First-principles data

When ML MoTe2/Ag(111) is calculated with r2SCAN+rVV10, the unrelaxed W_sep is 0.785 J m-2, the interlayer distance is 2.814 Å and the WF of the contact is 4.304 eV.
When ML phosphorene/CoSi2(111) is calculated with r2SCAN+rVV10 (remark: the sheet didn't stay whole), the unrelaxed W_sep is 1.49 J m-2, the interlayer distance is 2.19 Å, the WF of the contact is 5.30 eV and the vacuum-level shift ΔE_vac upon sheet adsorption is -0.535 eV.
We ran r2SCAN+rVV10 on ML HfSe2/Zn(0001) and found that its unrelaxed W_sep is 0.527 J m-2, its interlayer distance is 3.032 Å, its WF of the contact is 4.228 eV and its vacuum-level shift ΔE_vac upon sheet adsorption is 0.657 eV.
We ran r2SCAN+rVV10 on monolayer MoSSe (Se side down) on Td-WTe2 and found that its unrelaxed W_sep is 0.276 J m-2, its interlayer distance is 3.521 Å, its WF of the contact is 4.436 eV and its vacuum-level shift ΔE_vac upon sheet adsorption is 0.832 eV.
When ML PtTe2/Tl(0001) is calculated with r2SCAN+rVV10, the unrelaxed W_sep is 0.579 J m-2, the interlayer distance is 3.02 Å, the WF of the contact is 3.63 eV and the vacuum-level shift ΔE_vac upon sheet adsorption is 0.773 eV.
We ran r2SCAN+rVV10 on ML GeS/CuZn(110) and found that its unrelaxed W_sep is 0.910 J m-2, its interlayer distance is 2.519 Å, its WF of the contact is 4.841 eV and its vacuum-level shift ΔE_vac upon sheet adsorption is -0.396 eV.
When ML SnO/ZrSiSe is calculated with r2SCAN+rVV10, the unrelaxed W_sep is 0.420 J m-2, the interlayer distance is 3.102 Å, the WF of the contact is 4.906 eV and the vacuum-level shift ΔE_vac upon sheet adsorption is -0.464 eV.
When ML GeSe/MoSi2(110) is calculated with r2SCAN+rVV10, the unrelaxed W_sep is 1.40 J m-2, the interlayer distance is 2.69 Å, the WF of the contact is 4.13 eV and the vacuum-level shift ΔE_vac upon sheet adsorption is 0.0603 eV.
When ML BiOI/Co(10-10) is calculated with r2SCAN+rVV10, the unrelaxed W_sep is 0.692 J m-2, the interlayer distance is 2.58 Å, the WF of the contact is 4.86 eV and the vacuum-level shift ΔE_vac upon sheet adsorption is -0.665 eV.
We ran r2SCAN+rVV10 on monolayer Sb2Te3 on PtTe and found that its unrelaxed W_sep is 0.336 J m-2, its interlayer distance is 3.31 Å, its WF of the contact is 4.85 eV and its vacuum-level shift ΔE_vac upon sheet adsorption is -0.152 eV.
We ran r2SCAN+rVV10 on ML ZrS2/AuAl2(111) and found that its unrelaxed W_sep is 1.020 J m-2, its interlayer distance is 2.256 Å and its WF of the contact is 4.505 eV.
We ran r2SCAN+rVV10 on monolayer h-BN on W(110) and found that its unrelaxed W_sep is 1.886 J m-2, its WF of the contact is 5.077 eV and its vacuum-level shift ΔE_vac upon sheet adsorption is -1.255 eV.
When ML GaS/Pb(111) is calculated with r2SCAN+rVV10, the unrelaxed W_sep is 0.291 J m-2, the interlayer distance is 3.409 Å, the WF of the contact is 3.887 eV and the vacuum-level shift ΔE_vac upon sheet adsorption is 0.149 eV.
We ran r2SCAN+rVV10 on monolayer SnS2 on W(100) (remark: the sheet didn't stay whole) and found that its unrelaxed W_sep is 8.34 J m-2, its interlayer distance is 1.39 Å, its WF of the contact is 4.19 eV and its vacuum-level shift ΔE_vac upon sheet adsorption is 1.64 eV.
When monolayer PbI2 on Ag(111) is calculated with r2SCAN+rVV10, the unrelaxed W_sep is 0.398 J m-2, the interlayer distance is 2.979 Å, the WF of the contact is 4.371 eV and the vacuum-level shift ΔE_vac upon sheet adsorption is -0.507 eV.